Simulation summary

Formula  Symmetry  System  Functional  Remark  Result
Al1 V3 W3  P-1, #2  -  r2SCAN  -  E_form -0.07 eV/atom
Ba3 O9 Sn2 Ti1  P-3m1, #164  -  r2SCAN  -  root-mean-square displacement of oxygen along the c axis at 298 K 0.081 Å; O RMS displacement ⊥ c at 298 K 0.081 Å
Al6 Cu5 Ir1  Immm, #71  -  r2SCAN  -  CIE 1976 lightness 84; CIE a* 1; b* value 1; chroma in the CIE L*a*b* colour space 1
CsNaMn2Br6  C2/c  -  r²SCAN+U+rVV10  -  energy above the convex hull 74 meV/atom; ρ_calc 3.64 g/cm3
Ba3 Cu2 Hg1 O6  P4/mmm, #123  -  r2SCAN  -  mean-field critical temperature 322 K; T_CW -329 K; spin-wave bandwidth 515 meV; speed of the fastest magnons 130 km/s; lowest magnon propagation speed 12 km/s
Ruddlesden–Popper Sr4V3O10  -  double counting: fixed, bands: r2scan, kelvin: 600  r²SCAN+DMFT at 600 K with a fixed double counting  -  DMFT magnetic-ion character of the band-edge states (lesser of the two edge values, 0 if there is no gap or a broad band defines it) 0.00 %
CoTe  P63/mmc  -  r²SCAN with spin–orbit coupling  -  magnetocrystalline anisotropy energy per unit volume 3.15 MJ/m³; magnetocrystalline energy 0.73 meV per magnetic atom
Li2FeCr(PO4)2  P21/m  -  r²SCAN+U  -  calculated E_g^dir 1.70 eV
Al1 B1 Ba1 O4  Cm, #8  -  r2SCAN  -  highest linear electro-optical (Pockels) coefficient 6.25 pm/V; max. electro-optic FOM (n³r) 30.6 pm/V; maximum n³r/ε with ε along the applied field 2.75 pm/V
Zr6CoRh5  Immm  -  r2SCAN  -  mean Bader basin volume V_Bader of Zr 13.7 Å^3; mean Bader basin volume V_Bader of Co 17.4 Å^3; mean Bader basin volume V_Bader of Rh 22.2 Å^3
scandium oxide bromide  Imma, #74  -  BEEF-vdW  without LO-TO splitting  highest phonon wavenumber at q = 0 (without LO–TO splitting) 540 cm^-1
Al1 Fe1 Ir1 Rh1  F-43m, #216  -  r2SCAN  -  mean Bader charge on iron atoms 0.81 e; mean Bader charge on rhodium atoms -1.06 e; mean Bader charge on iridium atoms -1.88 e; mean Bader charge on aluminum atoms 2.13 e
Ge1 Ir1 S1  P2_1/c, #14  -  r²SCAN shifted to the HSE06 gap  -  n (λ = 589 nm, E at 3° to c) 4.21; refractive index at 589 nm nearly normal to the bc plane 4.43; real part of the refractive index for E ∥ b at 589 nm 4.65
Co1 Cu2 Ge1 Se4  I-4, #82  -  r2SCAN  -  net magnetic moment μ 0.00 μB per atom
N3 Sc2 Y1  Pmmn, #59  (100) surface, 9.7 Å slab  r2SCAN  -  surface ionization potential 3.07 eV
C5H7N3S  P2_1/c, #14  -  r²SCAN+rVV10  -  2p orbital population per C atom (occupied states) 2.7; DOS-weighted average of E − E_VBM over occupied C 2p states -5.06 eV; 1s orbital population per H atom (occupied states) 0.7; DOS-weighted average of E − E_VBM over occupied H 1s states -5.47 eV; 2p orbital population per N atom (occupied states) 3.7; DOS-weighted average of E − E_VBM over occupied N 2p states -3.86 eV
BaY2Pd3  Cmcm  -  r2SCAN  -  ρ_calc 7.08 g/cm3; signed distance to the hull of all other phases (positive above) 78 meV/atom; cohesive energy 4.50 eV/atom; total density of states (TDOS) at E_F 0.53 per eV per atom
Fe2Ni3Pt3  Pmmm  -  r2SCAN  -  E_form -0.27 eV/atom
Ca5 Zn3  I4/mcm, #140  (001) surface, terminated by Zn over 2 Ca  r2SCAN  -  E_vac − E_F 3.55 eV
Sr3Ga2P4  Pnnm  -  r²SCAN+rVV10  -  calculated E_g^dir 0.78 eV
Ca2 Hf1 P4 Sc1  P2/m, #10  -  r2SCAN  -  ħω_p (intraband, unscreened) 3.04 eV; minimum unscreened plasma energy over polarizations 2.33 eV; energy of the lowest plasmon mode 16.68 eV; solar absorptance α_s (opaque) 61 %; luminous transmittance T_lum for a 10 nm thin film 42 %; hyperbolic spectral bandwidth Δ(ħω) 0.00 eV
PbNpBr6  C2/m  -  r²SCAN+rVV10  -  magnetic moment on the neptunium atom 2.97 Bohr magnetons
Br2 Cs2 I4 Th1  C2/m, #12  -  PBEsol  without LO-TO splitting  highest phonon wavenumber at q = 0 (without LO–TO splitting) 191 cm^-1
O6 Ru1 Te2  P2_1/c, #14  T = 300 K  r2SCAN  -  50% quantile of the κ_L-weighted phonon frequency distribution for a 100 nm grain size 51 cm^-1; 90% quantile of the κ_L-weighted phonon frequency distribution for a 100 nm grain size 181 cm^-1
GaAl7O12  R-3  O vacancy, site 18f at 0.0 0.16 0.25  HSE06  further charges may be stable  ZPL position for hole capture by a center of charge 0 3.92 eV; lattice reorganization energy λ (h⁺ capture, initial q = 0) 1.53 eV; mean phonon energy E_ph for capture of a hole by the 0 charge state 68 meV; HR factor S, lower limit (h⁺ capture, charge state 0) 22.4; classical barrier height E_b for nonradiative h⁺ capture at q = 0 0.93 eV; vertical emission energy for radiative hole capture by the 0 state 2.38 eV
C-type scandium sesquioxide  -  Mg–Zr complex (Mg_Sc–Zr_Sc)  PBE0  -  pair binding energy (Mg_Sc[0] + Zr_Sc[+1] ⇌ (Mg_Sc-Zr_Sc)[+1], energy released on pairing) 0.10 eV; pair binding energy (Mg_Sc[-1] + Zr_Sc[+1] ⇌ (Mg_Sc-Zr_Sc)[0], energy released on pairing) 0.33 eV; pair binding energy (Mg_Sc[-1] + Zr_Sc[-1] ⇌ (Mg_Sc-Zr_Sc)[-2], energy released on pairing) -0.09 eV
Ac2 Ba1 H8  Immm, #71  -  r²SCAN shifted to the HSE06 gap  -  real part of the refractive index for E ∥ a at 589 nm 2.35; real part of the refractive index for E ∥ b at 589 nm 2.39; index of refraction for c-polarized light (589 nm) 2.35
Ir2ZrAl  I4/mmm  -  r2SCAN  -  calculated energy gap including spin-orbit interaction 0.00 eV
Al1 Sr1  R-3m, #166  -  LDA  -  DOS near E_F (about ±0.2 eV) 0.620 states/eV per atom; average v_F 3.228 10⁵ m/s
FeTaNbO6  Cm  spins up-up-down  PBEsol+U  -  calculated band gap 2.39 eV
Au1 Pd2 Pt1  P4/mmm, #123  -  PBEsol  -  volume per atom 15.2 Å³/atom
F-43m InP(110) on Ia-3d Gd3Ga5O12(110)  -  -  r²SCAN+rVV10 with HSE06 band edges  4f levels left out  VBM of InP relative to Gd3Ga5O12 2.22 eV; CBM of InP relative to Gd3Ga5O12 -1.59 eV